DFT results

Calculations on Ir2SrAs2 (I4/mmm) with PBEsol yield a volume of the unit cell (Z = 2) of 196.2 Å³ and a volume per atom of 19.62 Å³.